When a film of hexagonal titanium(0001) on 4H silicon carbide (0001)A, fit 3 is calculated with r2SCAN+rVV10, the shortest distance across the interface is 2.09 Å and the interface dipole is -0.944 eV. When ordered CuIn0.5Al0.5S1.5Te0.25Se0.25 [P1, triclinic] (at 2 GPa) is calculated with DFT-r2SCAN, the directionally averaged hole effective mass (harmonic mean) is 0.481 m0. We ran r2SCAN+rVV10 on PuU2Rb2Te6 [C2/m, monoclinic] and found that its formation energy is -1.25 eV/atom. When a P substitutional on Se (PSe) in Se2O5 [P21/c, monoclinic] is calculated with r2SCAN+rVV10, against HSE06's band edges, the donor ionization energy ΔED from the conduction band edge is 4.62 eV. When Sr2Sn(OH)8 [P21/c] is calculated with DFT-r2SCAN, the Froehlich coupling parameter of the electron polaron is 2.75, the polaronic binding energy of a conduction electron is 151 meV, the m*_pol (electron) is 0.79 m0 and the mean polar LO phonon energy is 53 meV. We ran r2SCAN+rVV10 with HSE06 band edges on a Cl substitutional on S (ClS) in BaS2 [C2/c, monoclinic] and found that its zero-phonon energy for hole capture at a centre of charge 0 is 1.43 eV, its Franck-Condon shift dFC for capture of a hole by a center of charge 0 is 1.12 eV, its mean phonon energy ħω for hole capture at q = 0 is 11 meV, its lower bound on the Huang–Rhys factor S for hole capture in charge state 0 is 98.8 and its classical barrier for nonradiative hole capture in charge state 0 is 0.02 eV. We ran r2SCAN+U on CdCuO2 [I41/amd, tetragonal] and found that its theoretical density is 7.37 g/cm³. We ran rev-vdW-DF2 on a neutral B interstitial in ScPt6Al [P4/mmm] (32-atom cell) and found that its mean density of states in a window of roughly ±0.4 eV centred on EF is 0.483 states/eV per atom. When Cu2La2Ge3 [Cmcm, orthorhombic] is calculated with DFT-r2SCAN, the volume per atom is 20.5 Å3/atom. When NaBi3O10As2 [P1, triclinic] is calculated with r2SCAN shifted to the HSE06 gap, the refractive index extrapolated to infinite wavelength is 2.02, the ion-clamped dielectric constant is 4.10, the refractive index at 589 nm is 2.08, the birefringence Δn at long wavelengths is 0.071, the optical birefringence at 589 nm is 0.080 and the Abbe number Vd is 27. We ran DFT-r2SCAN on ZnGa2TiO6 [P21/c] and found that its net spin moment is 0.00 μB/atom. In experiments on ZrCaO3 (Pnma), the formation enthalpy is -1766.9 kJ/mol (298 K). When orthorhombic ZrCaO3 is calculated with r2SCAN+rVV10, the formation energy is -3.66 eV/atom. When zinc-blende CuBr is calculated with PBEsol, with HSE06's band energies, the percentage of n-type resistivity due to acoustic-phonon scattering, rounded to the nearest 5% is 5 %, the electron momentum scattering time is 31 fs, the electron mobility along the highest-mobility axis (full matrix elements) is 220 cm²/Vs, the absolute value of the Seebeck coefficient S at n = 10¹⁸ cm⁻³ (n-type, same model) is 300 μV/K, the n-type density-of-states effective mass from HSE06 bands is 0.23 m0 and the acoustic-phonon contribution to the hole resistivity, to the nearest 5% is 5 %. We ran HISS on SrCa3Pt2Pd [R3m] (R3m order with 50% unlike pairs) and found that its mean density of states in a window of roughly ±0.4 eV centred on EF is 0.265 states/eV per atom. When YCu2Ge2 [I4/mmm] is calculated with DFT-r2SCAN, the Y c-axis RMS displacement at 298 K is 0.090 Å, the root mean square atomic displacement (Y, ⊥ c, 298 K) is 0.074 Å, the Cu c-axis RMS displacement at 298 K is 0.092 Å, the root mean square atomic displacement (Cu, ⊥ c, 298 K) is 0.099 Å, the Ge c-axis RMS displacement at 298 K is 0.079 Å and the root mean square atomic displacement (Ge, ⊥ c, 298 K) is 0.084 Å. We ran DFT-r2SCAN on Ni4Sc3Ge4 [Immm, orthorhombic] and found that its orbital-resolved DOS at EF for Sc 3d (eV⁻¹ per Sc atom) is 0.56, its orbital-resolved DOS at EF for Ni 3d (eV⁻¹ per Ni atom) is 0.50, its orbital-resolved DOS at EF for Ge 4s (eV⁻¹ per Ge atom) is 0.011 and its orbital-resolved DOS at EF for Ge 4p (eV⁻¹ per Ge atom) is 0.29. We ran DFT-r2SCAN on SrGaPO [P63mc] and found that its largest linear electro-optic coefficient is 2.12 pm/V, its maximum n³r is 21.1 pm/V and its maximum electro-optic figure of merit n³r/ε (ε along the field) is 2.05 pm/V. We ran r2SCAN+rVV10 on melt-quenched amorphous Si–Al–O–N (28.8 at.% Si, 13 at.% Al, 20.4 at.% O and 37.8 at.% N) (remark: a learned potential made the glass; this method failed its lab check; its conductivities tend to be low) and found that its thermal conductivity at 600 K from Allen-Feldman theory is 1.67 W/mK. When Ta4GeB3 [P63/mmc, hexagonal] is calculated with DFT-r2SCAN, the orbital-resolved DOS at EF for Ta 5d (eV⁻¹ per Ta atom) is 0.47, the orbital-resolved DOS at EF for Ge 4s (eV⁻¹ per Ge atom) is 0.010, the orbital-resolved DOS at EF for Ge 4p (eV⁻¹ per Ge atom) is 0.22 and the orbital-resolved DOS at EF for B 2p (eV⁻¹ per B atom) is 0.091. We ran DFT-r2SCAN on ordered Hf0.5Ti0.5Ni2 [F-43m, cubic] and found that its principal component of the electric field gradient at the hafnium site is 0.00 ×10²¹ V/m², its principal component of the electric field gradient at the titanium site is 0.00 ×10²¹ V/m², its principal component of the electric field gradient at the nickel site is -2.25 ×10²¹ V/m², its Ni quadrupolar asymmetry parameter ηQ is 0.00, its unsigned quadrupole coupling constant (QCC) of Ni is 8.80 MHz and its max. NQR freq. (Ni) is 4.40 MHz. We ran DFT-r2SCAN on InRuNb6 [Pm-3, cubic] and found that its orbital-resolved DOS at EF for Nb 4d (eV⁻¹ per Nb atom) is 0.78, its orbital-resolved DOS at EF for Ru 4d (eV⁻¹ per Ru atom) is 0.32, its orbital-resolved DOS at EF for In 5s (eV⁻¹ per In atom) is 0.027 and its orbital-resolved DOS at EF for In 5p (eV⁻¹ per In atom) is 0.12. We ran DFT-r2SCAN on Mg2CaS3 [P-3m1, trigonal] and found that its ion-clamped dielectric constant is 4.86, its lattice contribution to the static dielectric constant is 8.89, its index of refraction (n) is 2.21, its n_max − n_min is 0.008, its sub-gap reflectivity R is 0.141 and its electronic polarizability is 15.6 Å³ per formula unit. When the (110) surface of YPdGa2 [Cmcm] (ending in Y over Pd) is calculated with DFT-r2SCAN, the WF is 2.93 eV. When SnZrI5Cl [P1] is calculated with DFT-r2SCAN, the bulk elastic modulus is 13 GPa.